First-principles data

| Compound | Symmetry | Theory | Remark | Result |
|---|---|---|---|---|
| LaIrGe3 | I4mm | HSE06 with spin–orbit coupling | - | undoped conductivity over relaxation time (300 K) 300 ×10¹⁸ per Ω m s; undoped conductivity over relaxation time (600 K) 300 ×10¹⁸ per Ω m s; undoped conductivity over relaxation time (900 K) 300 ×10¹⁸ per Ω m s |
| Cu$_{3}$PSe$_{2}$S$_{2}$ | Pmn2$_{1}$, orthorhombic | r2SCAN with spin–orbit coupling | The undoped crystal's own electrons and holes change the coefficient by 10 μV/K or more up to 10¹⁹ per cm³ at 900 K, and the second set's often at heavier doping and lower temperature too. Those values hang on the gap, and on giving electrons and holes the same relaxation time. r2SCAN usually makes a gap too narrow. HSE06 gives these bands a gap of 1.56 eV | undoped conductivity over relaxation time (a, 600 K) 0.0042 ×10¹⁸ per Ω m s; undoped conductivity over relaxation time (a, 900 K) 0.12 ×10¹⁸ per Ω m s; undoped conductivity over relaxation time (b, 600 K) 0.0010 ×10¹⁸ per Ω m s; undoped conductivity over relaxation time (b, 900 K) 0.025 ×10¹⁸ per Ω m s; undoped conductivity over relaxation time (c, 600 K) 0.0021 ×10¹⁸ per Ω m s; undoped conductivity over relaxation time (c, 900 K) 0.061 ×10¹⁸ per Ω m s |
| Al$_{6}$C$_{3}$N$_{2}$ | R$\bar{3}$m, rhombohedral | HSE06 with spin–orbit coupling | - | undoped conductivity over relaxation time (a, 300 K) 0.0064 ×10¹⁸ per Ω m s; undoped conductivity over relaxation time (a, 600 K) 0.61 ×10¹⁸ per Ω m s; undoped conductivity over relaxation time (a, 900 K) 3.2 ×10¹⁸ per Ω m s; undoped conductivity over relaxation time (c, 300 K) 1.5e-05 ×10¹⁸ per Ω m s; undoped conductivity over relaxation time (c, 600 K) 0.0013 ×10¹⁸ per Ω m s; undoped conductivity over relaxation time (c, 900 K) 0.0064 ×10¹⁸ per Ω m s |
| CdInSbTe | R3m, rhombohedral | r2SCAN with spin–orbit coupling | The undoped crystal's own electrons and holes change the coefficient by 10 μV/K or more up to 10¹⁸ per cm³ at 600 K and up to 10¹⁹ at 900 K, and the second set's often at heavier doping and lower temperature too. Those values, of which some even have their sign reversed, hang on the gap, and on giving electrons and holes the same relaxation time. r2SCAN usually makes a gap too narrow. HSE06 gives these bands a gap of 0.55 eV | undoped conductivity over relaxation time (a, 300 K) 0.0017 ×10¹⁸ per Ω m s; undoped conductivity over relaxation time (a, 600 K) 0.11 ×10¹⁸ per Ω m s; undoped conductivity over relaxation time (a, 900 K) 0.52 ×10¹⁸ per Ω m s; undoped conductivity over relaxation time (c, 300 K) 0.00099 ×10¹⁸ per Ω m s; undoped conductivity over relaxation time (c, 600 K) 0.064 ×10¹⁸ per Ω m s; undoped conductivity over relaxation time (c, 900 K) 0.31 ×10¹⁸ per Ω m s |
| Ca$_{3}$GeN$_{3}$ | R$\bar{3}$, rhombohedral | HSE06 with spin–orbit coupling | - | undoped conductivity over relaxation time (900 K) 0.0039 ×10¹⁸ per Ω m s |
| Mg$_{3}$Nb$_{6}$O$_{11}$ | P$\bar{3}$m1, trigonal | r2SCAN with spin–orbit coupling | The undoped crystal's own electrons and holes change the coefficient by 10 μV/K or more up to 10¹⁹ per cm³ at 600 K and up to 10²⁰ at 900 K, and the second set's often at heavier doping and lower temperature too. Those values, of which some even have their sign reversed, hang on the gap, and on giving electrons and holes the same relaxation time. r2SCAN usually makes a gap too narrow. HSE06 gives these bands a gap of 1.20 eV | undoped conductivity over relaxation time (300 K) 0.00035 ×10¹⁸ per Ω m s; undoped conductivity over relaxation time (600 K) 0.098 ×10¹⁸ per Ω m s; undoped conductivity over relaxation time (900 K) 0.77 ×10¹⁸ per Ω m s |
| FeSi$_{4}$P$_{4}$ | P1, triclinic | r2SCAN with spin–orbit coupling | The undoped crystal's own electrons and holes change the coefficient by 10 μV/K or more up to 10¹⁸ per cm³ at 900 K, and the second set's often at heavier doping and lower temperature too. Those values hang on the gap, and on giving electrons and holes the same relaxation time. r2SCAN usually makes a gap too narrow. HSE06 gives these bands a gap of 1.76 eV | undoped conductivity over relaxation time (best conducting, 600 K) 0.00012 ×10¹⁸ per Ω m s; undoped conductivity over relaxation time (best conducting, 900 K) 0.013 ×10¹⁸ per Ω m s; undoped conductivity over relaxation time (second, 600 K) 5.5e-05 ×10¹⁸ per Ω m s; undoped conductivity over relaxation time (second, 900 K) 0.0069 ×10¹⁸ per Ω m s; undoped conductivity over relaxation time (third, 600 K) 3.2e-05 ×10¹⁸ per Ω m s; undoped conductivity over relaxation time (third, 900 K) 0.0043 ×10¹⁸ per Ω m s |
| WMoSe$_{4}$ | P$\bar{6}$m2, hexagonal | r2SCAN with spin–orbit coupling | The undoped crystal's own electrons and holes change the coefficient by 10 μV/K or more up to 10¹⁸ per cm³ at 900 K, and the second set's often at heavier doping and lower temperature too. Those values hang on the gap, and on giving electrons and holes the same relaxation time. r2SCAN usually makes a gap too narrow. HSE06 gives these bands a gap of 1.30 eV | undoped conductivity over relaxation time (600 K) 0.00066 ×10¹⁸ per Ω m s; undoped conductivity over relaxation time (900 K) 0.030 ×10¹⁸ per Ω m s |
| CuNbO$_{3}$ | C2/m, monoclinic | r2SCAN with spin–orbit coupling | The undoped crystal's own electrons and holes change the coefficient by 10 μV/K or more up to 10¹⁹ per cm³ at 900 K, and the second set's often at heavier doping and lower temperature too. Those values, of which some even have their sign reversed, hang on the gap, and on giving electrons and holes the same relaxation time. r2SCAN usually makes a gap too narrow. HSE06 gives these bands a gap of 2.19 eV; The holes are so heavy that they may hop rather than move in bands, which the calculation assumes | undoped conductivity over relaxation time (best conducting, 600 K) 0.00027 ×10¹⁸ per Ω m s; undoped conductivity over relaxation time (best conducting, 900 K) 0.015 ×10¹⁸ per Ω m s; undoped conductivity over relaxation time (second, 600 K) 5.2e-05 ×10¹⁸ per Ω m s; undoped conductivity over relaxation time (second, 900 K) 0.0031 ×10¹⁸ per Ω m s; undoped conductivity over relaxation time (third, 600 K) 4.4e-05 ×10¹⁸ per Ω m s; undoped conductivity over relaxation time (third, 900 K) 0.0027 ×10¹⁸ per Ω m s |
| Ag$_{6}$Te$_{2}$Se | C2/m, monoclinic | r2SCAN with spin–orbit coupling | The undoped crystal's own electrons and holes change the coefficient by 10 μV/K or more up to 10¹⁹ per cm³ at 300 K, up to 10²⁰ at 600 K and up to 10²⁰ at 900 K, and the second set's often at heavier doping and lower temperature too. Those values, of which some even have their sign reversed, hang on the gap, and on giving electrons and holes the same relaxation time. r2SCAN usually makes a gap too narrow. HSE06 gives these bands a gap of 0.07 eV | undoped conductivity over relaxation time (best conducting, 300 K) 0.58 ×10¹⁸ per Ω m s; undoped conductivity over relaxation time (best conducting, 600 K) 2.4 ×10¹⁸ per Ω m s; undoped conductivity over relaxation time (best conducting, 900 K) 4.9 ×10¹⁸ per Ω m s; undoped conductivity over relaxation time (second, 300 K) 0.37 ×10¹⁸ per Ω m s; undoped conductivity over relaxation time (second, 600 K) 1.9 ×10¹⁸ per Ω m s; undoped conductivity over relaxation time (second, 900 K) 4.1 ×10¹⁸ per Ω m s |
| IrSb$_{2}$ | P2$_{1}$/c, monoclinic | r2SCAN with spin–orbit coupling | The undoped crystal's own electrons and holes change the coefficient by 10 μV/K or more up to 10¹⁸ per cm³ at 600 K and up to 10¹⁹ at 900 K, and the second set's often at heavier doping and lower temperature too. Those values hang on the gap, and on giving electrons and holes the same relaxation time. HSE06 gives these bands a gap of 0.81 eV | undoped conductivity over relaxation time (300 K) 5.9e-05 ×10¹⁸ per Ω m s; undoped conductivity over relaxation time (600 K) 0.057 ×10¹⁸ per Ω m s; undoped conductivity over relaxation time (900 K) 0.69 ×10¹⁸ per Ω m s |
| Sr$_{2}$Bi$_{2}$O$_{2}$S$_{3}$ | C2/m, monoclinic | r2SCAN with spin–orbit coupling | - | undoped conductivity over relaxation time (900 K) 0.0026 ×10¹⁸ per Ω m s |
| Zn$_{2}$OSe | I$\bar{4}$2d, tetragonal | r2SCAN with spin–orbit coupling | The undoped crystal's own electrons and holes change the coefficient by 10 μV/K or more up to 10¹⁸ per cm³ at 900 K, and the second set's often at heavier doping and lower temperature too. Those values hang on the gap, and on giving electrons and holes the same relaxation time. r2SCAN usually makes a gap too narrow. HSE06 gives these bands a gap of 1.80 eV | undoped conductivity over relaxation time (a, 900 K) 0.011 ×10¹⁸ per Ω m s; undoped conductivity over relaxation time (c, 900 K) 0.013 ×10¹⁸ per Ω m s |
| BaNbO$_{3}$ | P6$_{3}$/mmc, hexagonal | HSE06 with spin–orbit coupling | - | undoped conductivity over relaxation time (600 K) 0.0025 ×10¹⁸ per Ω m s; undoped conductivity over relaxation time (900 K) 0.067 ×10¹⁸ per Ω m s |
| InTeSe$_{3}$ | P2$_{1}$/m, monoclinic | HSE06 with spin–orbit coupling | - | undoped conductivity over relaxation time (300 K) 34 ×10¹⁸ per Ω m s; undoped conductivity over relaxation time (600 K) 34 ×10¹⁸ per Ω m s; undoped conductivity over relaxation time (900 K) 35 ×10¹⁸ per Ω m s |
| SrBiO$_{3}$ | C2/c, monoclinic | r2SCAN with spin–orbit coupling | The undoped crystal's own electrons and holes change the coefficient by 10 μV/K or more up to 10¹⁸ per cm³ at 600 K and up to 10¹⁹ at 900 K, and the second set's often at heavier doping and lower temperature too. Those values, of which some even have their sign reversed, hang on the gap, and on giving electrons and holes the same relaxation time. r2SCAN usually makes a gap too narrow. HSE06 gives these bands a gap of 1.29 eV | undoped conductivity over relaxation time (600 K) 0.0040 ×10¹⁸ per Ω m s; undoped conductivity over relaxation time (900 K) 0.10 ×10¹⁸ per Ω m s |
| Be$_{2}$Ge$_{2}$AsP$_{3}$ | C2, monoclinic | HSE06 with spin–orbit coupling | - | undoped conductivity over relaxation time (900 K) 0.00095 ×10¹⁸ per Ω m s |
| YZnInSe$_{3}$ | Cmcm, orthorhombic | r2SCAN with spin–orbit coupling | - | undoped conductivity over relaxation time (900 K) 0.00016 ×10¹⁸ per Ω m s |
| Re$_{4}$Si$_{7}$ | Cm, monoclinic | r2SCAN with spin–orbit coupling | The undoped crystal's own electrons and holes change the coefficient by 10 μV/K or more up to 10¹⁹ per cm³ at 300 K, up to 10²⁰ at 600 K and up to 10²⁰ at 900 K, and the second set's often at heavier doping and lower temperature too. Those values, of which some even have their sign reversed, hang on the overlap, and on giving electrons and holes the same relaxation time. HSE06 gives these bands a gap of 0.25 eV | undoped conductivity over relaxation time (300 K) 3.6 ×10¹⁸ per Ω m s; undoped conductivity over relaxation time (600 K) 7.2 ×10¹⁸ per Ω m s; undoped conductivity over relaxation time (900 K) 12 ×10¹⁸ per Ω m s |
| AgCuS | Cmcm, orthorhombic | r2SCAN with spin–orbit coupling | The undoped crystal's own electrons and holes change the coefficient by 10 μV/K or more up to 10¹⁹ per cm³ at 600 K and up to 10²⁰ at 900 K, and the second set's often at heavier doping and lower temperature too. Those values, of which some even have their sign reversed, hang on the gap, and on giving electrons and holes the same relaxation time. r2SCAN usually makes a gap too narrow. HSE06 gives these bands a gap of 1.04 eV | undoped conductivity over relaxation time (a, 300 K) 0.0013 ×10¹⁸ per Ω m s; undoped conductivity over relaxation time (a, 600 K) 0.20 ×10¹⁸ per Ω m s; undoped conductivity over relaxation time (a, 900 K) 1.5 ×10¹⁸ per Ω m s; undoped conductivity over relaxation time (b, 900 K) 0.86 ×10¹⁸ per Ω m s |
| tetragonal ErB₂C₂ | P4/mbm | r2SCAN with spin–orbit coupling | The undoped crystal's own electrons and holes change the coefficient by 10 μV/K or more up to 10²¹ per cm³ at 300 K, up to 10²¹ at 600 K and up to 10²¹ at 900 K, and the second set's often at heavier doping and lower temperature too. Those values, of which some even have their sign reversed, hang on the overlap, and on giving electrons and holes the same relaxation time. r2SCAN can close a real gap. In the DFT code and without spin-orbit coupling, HSE06 gives these bands no gap | undoped conductivity over relaxation time (a, 300 K) 580 ×10¹⁸ per Ω m s; undoped conductivity over relaxation time (a, 600 K) 580 ×10¹⁸ per Ω m s; undoped conductivity over relaxation time (a, 900 K) 570 ×10¹⁸ per Ω m s; undoped conductivity over relaxation time (c, 300 K) 570 ×10¹⁸ per Ω m s; undoped conductivity over relaxation time (c, 600 K) 560 ×10¹⁸ per Ω m s; undoped conductivity over relaxation time (c, 900 K) 560 ×10¹⁸ per Ω m s |
| BiInS$_{2}$ | C2/m, monoclinic | HSE06 with spin–orbit coupling | - | undoped conductivity over relaxation time (300 K) 30 ×10¹⁸ per Ω m s; undoped conductivity over relaxation time (600 K) 31 ×10¹⁸ per Ω m s; undoped conductivity over relaxation time (900 K) 33 ×10¹⁸ per Ω m s |
| Cu3VO4 | I-42m | HSE06 with spin–orbit coupling | - | undoped conductivity over relaxation time (900 K) 0.00016 ×10¹⁸ per Ω m s |
| ZnHfN2 | I41/amd | r2SCAN with spin–orbit coupling | - | undoped conductivity over relaxation time (900 K) 0.0012 ×10¹⁸ per Ω m s |